Simulation summary

[DFT (PBEsol)] ordered YAl₀.₅Ga₀.₅N₂ in C2/m: lowest ω_opt(Γ) (< 0 if imaginary) = 105.7 1/cm, average high-frequency dielectric constant = 8.546, isotropically averaged refractive index n(λ → ∞) = 2.923